Calculated properties

Calculations on N<sub>8</sub>Sc<sub>7</sub>Y (#12) with DFT (PBE) yield a cell volume (Z = 2) of 381.0 Å³.

With PET-OMat-S+D3(BJ) (machine-learned potential), we obtain for Ca<sub>3</sub>S<sub>5</sub>Se<sub>3</sub>Zn<sub>5</sub> (#156) a volume of the unit cell (16 atoms) of 390.2 Å³ and a volume per atom of 24.39 Å³.

Calculations on YCd2 (Cmcm) with r2SCAN meta-GGA yield a volume of the unit cell (Z = 4) of 288.0 Å³.

With r2SCAN meta-GGA, we obtain for IrTh (#62) a unit cell volume (8 atoms) of 188.2 Å³.

Calculations on Au<sub>2</sub>Ta<sub>5</sub>V (#115) with DFT (PBEsol) yield a volume of the unit cell of 134.9 Å³ and a number of formula units Z of 1.

Calculations on Na4SnO3 (Cc) with r2SCAN meta-GGA yield a unit cell volume (32 atoms) of 528.6 Å³ and a volume per atom of 16.52 Å³.

With r2SCAN meta-GGA, we obtain for Mo<sub>7</sub>Nb (#65) a cell volume V of 254.2 Å³ and a number of formula units Z of 2.

With vdW-DF2, we obtain for tetragonal triuranium silicide a cell volume of 352.3 Å³ and a number of formula units Z of 4.

With DFT (PBE), we obtain for sodium perrhenate (#180) a unit cell volume (18 atoms) of 378.0 Å³.

With MACE-MPA-0 (machine-learned potential), we obtain for NbHfSr2O6 (P4/mmm, tetragonal) a volume of the conventional unit cell of 139.3 Å³ and a number of formula units Z of 1.

Calculations on MnRuO3 (R3c) with DFT (PBE) yield a volume of the unit cell (hexagonal axes) of 310.1 Å³ and a number of atoms in the cell of 30.

With r2SCAN meta-GGA, we obtain for NaCuInGaTe4 (I-4) a unit cell volume (16 atoms) of 515.4 Å³.

Calculations on AlPtRhZn (#99) with r2SCAN meta-GGA yield a volume of the unit cell of 54.72 Å³ and a number of atoms in the cell of 4.

With DFT-LDA, we obtain for wurtzite SnC (P63mc) a volume of the unit cell (4 atoms) of 63.17 Å³.

Calculations on chalcopyrite cadmium silicon arsenide (#122) with r2SCAN meta-GGA yield a unit-cell volume (16 atoms) of 383.1 Å³ and a volume per atom of 23.95 Å³.

Calculations on Al3RhRu3Nb (Amm2, orthorhombic) with OFR2 yield a unit cell volume of 220.6 Å³, a number of atoms in the cell of 16 and a volume per atom of 13.79 Å³.